Computed values

| formula | symmetry | theory | cell volume [Å³] | number of atoms in the cell |
|---|---|---|---|---|
| BNbO4 | F-43m | MS0 | 434.9 | 24 |